Calculated properties

When TlBi(AsO₄)₂ in C2, monoclinic is calculated with r²SCAN+rVV10, the formation energy is -1.31 eV/atom.
We ran VASP (PBEsol with hybrid band edges) on WSe₂ doped to 10^20.7 cm⁻³ with niobium and grown at 500 °C in 10^0 bar of hydrogen with the anion chemical potential a fraction 0.6 of the way from the anion-poor to the anion-rich limit and found that its log₁₀ of the valence-band hole concentration in cm⁻³ is 19.39, its decimal logarithm of the solubility in atoms per cubic centimetre is 21.35 and its supersaturation Δμ is -0.112 eV.
Experiment gives Sn (I41/amd) a density of 7.29 g/cm³ (white tin, 288 K) and a cohesive energy of 3.12 eV per atom (0 K). When beta-elemental tin in I4₁/amd, tetragonal is calculated with DFT-PBE, the calculated density is 6.94 g cm⁻³, the signed distance to the hull of all other phases (positive above) is 41 meV/atom, the energy of cohesion is 3.13 eV/atom and the Fermi-level density of states is 0.49 per eV per atom.
When HfMoN₂ in P6̄m2, hexagonal is calculated with DFT-PBEsol (remark: without LO-TO splitting), the ω_max(Γ) is 537 cm-1.
When Pb₂LaTaO₆ in C2/m, monoclinic is calculated with SevenNet-l3i5+D3(BJ) (machine-learned potential) (remark: without LO-TO splitting), the ω_max(Γ) is 735 cm-1.
When WFeP₂ in P6₃/mmc, hexagonal (spin polarization neglected) is calculated with DFT-r2SCAN, the G-modulus is 125 GPa and the Young's modulus of elasticity is 319 GPa.
When Co₂Pt₃Si₁₀ in I4/mmm, tetragonal is calculated with DFT-PBEsol, the calculated density is 7.534 g cm⁻³, the mean NN distance is 2.383 Å, the a-axis length is 3.872 Å, the cell parameter along the c axis is 28.92 Å and the mean distance between the platinum site and the 8 closest atoms is 2.482 Å.
We ran DFT-HSE06 on KOs(PO₄)₂ in C2/m, monoclinic and found that its theoretical E_g^dir is 2.46 eV and its calculated density is 4.00 g cm⁻³.